Simulation summary

Compound	Symmetry	System	Theory	Remark	Result
FrMn(HSO4)(SO4)·2H2O	No. 1	-	r²SCAN+U	-	effective DOS N_v (T = 300 K) 3.9e+20 per cm³; VB1–VB2 splitting in the spin channel of the VBM 0.09 eV; ΔE to VB top of opposite spin 1.26 eV
ZrTi3Nb3	-	(001) film, thickness t ≈ 15 Å (ordered-cell indices), Sc substitution at the outermost Zr sites	r2SCAN meta-GGA	-	density of states within about 0.2 eV of the Fermi energy 1.385 states/eV per atom
Im-3m Nb(110) on Pnnm OsP2(101), fit 2	-	-	r²SCAN+rVV10 with HSE06 band edges	this method failed a lab check: a barrier's change between two metals on one substrate	n-type Schottky barrier 0.605 eV; p-type Schottky barrier 0.771 eV
BeGeAsP	I212121	-	r2SCAN meta-GGA	-	heat of formation -0.28 eV per atom
HfTi3Ni2Si4	No. 38	-	HISS	-	volume per atom 13.9 A^3/atom
CuScTe2	No. 6	constrained to the CuAlTe2 lattice	rev-vdW-DF2	-	mean nearest-neighbour distance 2.720 Å; average of the 8 shortest interatomic distances from the Sc site 2.816 Å
BaMn2(PO4)2	I41/acd	-	HSE06 hybrid DFT	-	maximum absolute local magnetic moment on Mn (atomic-sphere integration) 4.21 Bohr magnetons
RbAgCoBr4	P21/m	-	HSE06 hybrid DFT	-	theoretical minimum direct energy gap 3.57 eV
Ti4Mn3Ru	No. 47	-	r2SCAN meta-GGA	-	single-crystal elastic constant C11 229 GPa; single-crystal elastic constant C12 47.9 GPa; single-crystal elastic constant C13 34.7 GPa; single-crystal elastic constant C22 211 GPa; single-crystal elastic constant C23 83.6 GPa; single-crystal elastic constant C33 211 GPa
KTaH2Cl8	No. 2	-	r²SCAN+rVV10	-	electron effective mass along an axis tilted 18 degrees from [1−1−1] 3.9 m_e; electron effective mass along an axis tilted 11 degrees from [111] 5.5 m_e; electron effective mass along an axis tilted 10 degrees from [01−1] 6.9 m_e
(213) AgCu2SbTe4 surface	No. 121	-	r²SCAN+rVV10	-	surface energy 0.45 J/m^2
NbMo3S3Se5	No. 8	bromine on the selenium site (site 3 of 5), 1 in every 10 substituted	r²SCAN+D3(BJ)	-	unit-cell edge length a 25.70 Å; b-axis lattice constant 3.297 Å; c-axis length 5.707 Å; mean dopant-site bond length (CN = 3) 2.588 Å; lattice volume change on a per-atom basis -1.059 %